First-principles data

compound; space group; theory; conventional cell volume [Å³]; number of formula units Z
intermetallic TiTaRu2; #123; GGA-PBEsol; 59.06; 1